First-principles data

At the r2SCAN level, amorphous Fe₆₃Co₁₉B₁₈ (remark: a learned potential made the glass; this method failed its lab check) shows a vibrational thermal conductivity κ_vib (300 K) of 0.98 W/m·K.
According to r2SCAN, amorphous Co₇₀Hf₁₈Fe₁₂ (remark: a learned potential made the glass; this method failed its lab check) has a vibrational thermal conductivity κ_vib (300 K) of 0.62 W/m·K.